First-principles data

r2SCAN+rVV10 predicts that Sn3Te4 (space group R-3m) has a phonon MFP at 50% of cumulative κL at room temperature from the Boltzmann transport equation with r2SCAN of 18.3 nm and a 4ph scattering rate Γ_4ph normalised by the total rate for heat-carrying modes at room temperature (BTE with r2SCAN force constants) of 8.6 %. r2SCAN predicts that Zr2Ni3Ge (space group P63/mmc) has an unscreened intraband plasma energy of 2.64 eV, a minimum unscreened plasma energy over polarizations of 2.41 eV, a position of the lowest plasmon resonance of 17.36 eV, a −ε1/ε2 at 633 nm of 0.07, a fraction of incident sunlight absorbed by an opaque specimen of 40 % and a luminous transmittance of a 10 nm thick film of 20 %. r2SCAN with HSE06 band edges gives Cr_Zn in ordered Cd0.25Zn0.75Se (space group P-43m) a PL FWHM (300 K, electron capture, initial charge +1) of 0.31 eV. Eliashberg theory (on r2SCAN's linear response, with PBEsol's spin-orbit correction) gives Zr8Re (space group R-3) (spin-orbit: if heavy) a superconducting transition temperature from isotropic Eliashberg theory of 11.4 K, a Tc (anisotropic Eliashberg, r2SCAN, any SOC correction included) of 11.0 K, an electron-phonon coupling strength of 1.51, a r2SCAN logarithmically averaged phonon energy ħω_log, with the spin-orbit coupling correction if any of 8.6 meV, a Sommerfeld constant from r2SCAN with any spin-orbit coupling correction included of 64.19 mJ/(mol K²) and a clean-limit London penetration depth (r2SCAN, with any spin-orbit correction) of 101 nm. r2SCAN predicts that B2Ru5TaY2 (space group P4/mbm) has a bulk resistivity times mean free path along the axis where the product is largest of 21.7 ×10⁻¹⁶ Ω m². r2SCAN+rVV10 predicts that C16H24Cl4CuN2 (space group C2) has a minimum N–H interatomic distance of 1.03 Å, a minimum H–C interatomic distance of 1.08 Å, a closest C–C contact distance of 1.39 Å, a minimum H–Cl interatomic distance of 2.17 Å and a minimum Cu–Cl interatomic distance of 2.25 Å. r2SCAN predicts that Sr2CaSn9 (space group P4/mmm) has a bulk resistivity times mean free path along the axis where the product is largest of 24.2 ×10⁻¹⁶ Ω m². r2SCAN gives Fe2Ni9Zn (space group P4/mmm) a compression modulus of 204 GPa.